Simulation summary

We ran DFT-r2SCAN on AgBOF<sub>2</sub> (P2<sub>1</sub>/c, no. 14) and found that its nearest-neighbour bond length d(B–F) is 1.42 Å, its nearest-neighbour bond length d(B–O) is 1.43 Å, its nearest-neighbour bond length d(Ag–O) is 2.29 Å and its nearest-neighbour bond length d(Ag–F) is 2.43 Å.

We ran DFT-r2SCAN on MnNi<sub>5</sub>Si (P4/mmm, no. 123) and found that its nearest-neighbour bond length d(Ni–Si) is 2.26 Å, its nearest-neighbour bond length d(Mn–Ni) is 2.52 Å and its Ni–Ni nearest-neighbor distance is 2.52 Å.

When AgGa<sub>2</sub>Se<sub>4</sub> (I-4, no. 82) is calculated with r2SCAN+rVV10, the nearest-neighbour bond length d(Ga–Se) is 2.40 Å and the nearest-neighbour bond length d(Ag–Se) is 2.59 Å.

When MnRh<sub>3</sub>Zn<sub>4</sub> (P4/mmm, no. 123) is calculated with DFT-r2SCAN, the nearest-neighbour bond length d(Rh–Zn) is 2.53 Å and the nearest-neighbour bond length d(Mn–Zn) is 2.64 Å.

We ran DFT-r2SCAN on DyIrSi<sub>3</sub> (I4mm, no. 107) and found that its nearest-neighbour bond length d(Ir–Si) is 2.32 Å and its nearest-neighbour bond length d(Dy–Si) is 3.05 Å.

We ran DFT-r2SCAN on NaPbPdO<sub>4</sub> (C2/c, no. 15) and found that its nearest-neighbour bond length d(Pd–O) is 2.03 Å, its nearest-neighbour bond length d(Pb–O) is 2.16 Å and its nearest-neighbour bond length d(Na–O) is 2.23 Å.

When Li<sub>2</sub>CuAs (P6<sub>3</sub>/mmc, no. 194) is calculated with DFT-r2SCAN, the nearest-neighbour bond length d(Cu–As) is 2.40 Å and the Li–Li nearest-neighbor distance is 2.60 Å.

When Hf2IrGa2 (P4/mnc) is calculated with DFT-r2SCAN, the Ga–Ga nearest-neighbor distance is 2.48 Å, the nearest-neighbour bond length d(Ir–Ga) is 2.59 Å and the nearest-neighbour bond length d(Hf–Ga) is 2.68 Å.

When Fe<sub>3</sub>PdSb<sub>8</sub> (P2/m, no. 10) is calculated with DFT-r2SCAN, the nearest-neighbour bond length d(Fe–Sb) is 2.53 Å and the nearest-neighbour bond length d(Pd–Sb) is 2.69 Å.

We ran r2SCAN+rVV10 on NaPb2Cl5 (Cmcm) and found that its nearest-neighbour bond length d(Na–Cl) is 2.76 Å and its nearest-neighbour bond length d(Pb–Cl) is 2.76 Å.

When LaRhIn<sub>5</sub> (P4/mmm, no. 123) is calculated with DFT-r2SCAN, the nearest-neighbour bond length d(Rh–In) is 2.77 Å, the In–In nearest-neighbor distance is 2.93 Å and the nearest-neighbour bond length d(La–In) is 3.33 Å.

We ran r2SCAN+U on Ba<sub>2</sub>ZrVO<sub>6</sub> (I4/mmm, no. 139) and found that its nearest-neighbour bond length d(V–O) is 1.88 Å, its nearest-neighbour bond length d(Zr–O) is 2.09 Å and its nearest-neighbour bond length d(Ba–O) is 2.87 Å.

When Pu<sub>2</sub>(SO<sub>4</sub>)<sub>3</sub> (C2/c, no. 15) is calculated with r2SCAN+U, the nearest-neighbour bond length d(S–O) is 1.47 Å and the nearest-neighbour bond length d(Pu–O) is 2.33 Å.

When TaW (Fd-3m, no. 227) is calculated with DFT-r2SCAN, the Ta–Ta nearest-neighbor distance is 2.79 Å and the nearest-neighbour bond length d(Ta–W) is 2.79 Å.

We ran r2SCAN+rVV10 on C<sub>23</sub>H<sub>38</sub>N<sub>2</sub>O (C2, no. 5) and found that its nearest-neighbour bond length d(C–H) is 1.09 Å, its nearest-neighbour bond length d(C–O) is 1.23 Å, its nearest-neighbour bond length d(C–N) is 1.38 Å and its C–C nearest-neighbor distance is 1.51 Å.

We ran DFT-r2SCAN on LaInOSe<sub>2</sub> (P4/nmm, no. 129) and found that its nearest-neighbour bond length d(La–O) is 2.40 Å and its nearest-neighbour bond length d(In–Se) is 2.51 Å.